DFT results

compound  space group  system  functional  remark  result  experiment
Al₂WTi₂  C2/m, No. 12  +1.2% biaxial strain parallel to (001)  HSEsol  -  density of states within about 0.2 eV of the Fermi energy 0.459 states/eV per atom; E_strained − E_unstrained 3.995 meV atom⁻¹; average in-plane stress (tensile positive) 3.246 GPa  -
orthorhombic AlPdY  -  -  r2SCAN  -  resistivity temperature coefficient α at room temperature 0.36 % per K; electrical resistivity at 77 K 6.0 μΩ·cm; electrical resistivity ρ at room temperature of a 8 nm wire oriented along the most favourable of the three axes 39 μΩ·cm; current-weighted average electron MFP ⟨ℓ⟩ at room temperature 6.3 nm; Drude relaxation time at room temperature 12 fs; κ_e (Wiedemann–Franz, 300 K) 21 W m-1 K-1  -
anti-CdI2-type tantalum hemicarbide  -  +1.6% biaxial strain parallel to (112̄0)  r2SCAN  doubtful  average Fermi velocity 4.338 10⁵ m/s  -
Co₄VHf  F4̄3m, No. 216  -  r2SCAN  -  absorption cross section per unit volume of a small sphere in water from 400 to 700 nm 13 μm²/μm³; absorption cross section per unit volume of a small sphere in water from 700 to 1350 nm 3.5 μm²/μm³  -
Bi₂TbO₄Cl  P4/mmm, No. 123  T/K = 300  r2SCAN  -  50% thermal conductivity accumulation frequency 59 1/cm; 90% thermal conductivity accumulation frequency 307 1/cm  -
SnZr₃  Cmcm, No. 63  lattice fixed to that of Ti₃Sn  r2SCAN  without LO-TO splitting  highest phonon wavenumber at q = 0 (without LO–TO splitting) 278 1/cm  -
Bi₂Sr₂O₅  P2₁/c, No. 14  -  r2SCAN  -  mean atomic volume 17.2 Å^3/atom  -
ordered Ba₀.₂₅Sr₀.₂₅Ca₀.₅In  R3̄m, No. 166  -  r2SCAN  -  mean atomic volume 32.2 Å^3/atom  -
Ca3Cu2Al9  Immm  -  r2SCAN  -  distance between the nearest copper and aluminum atoms 2.51 angstrom; first-neighbor distance r(Al–Al) 2.65 angstrom; distance between the nearest calcium and aluminum atoms 3.14 angstrom  -
rutile FeF2  P42/mnm  -  PBE  -  formation energy from the elements -1.91 eV/atom  formation enthalpy -711.3 kJ/mol (298 K)
AgAl₂O₇B₂  C2, No. 5  -  r2SCAN  -  average spin moment per Ag atom including induced moments 1 Bohr magnetons  -
Sr2O(CN2)  R-3m  holes  HSE06 + SOC  -  Seebeck coefficient (1e+18 cm⁻³ doping, 900 K) 816 μV K⁻¹; Seebeck coefficient (1e+19 cm⁻³ doping, 900 K) 617 μV K⁻¹; Seebeck coefficient (1e+20 cm⁻³ doping, 900 K) 420 μV K⁻¹; Seebeck coefficient (1e+21 cm⁻³ doping, 900 K) 228 μV K⁻¹  -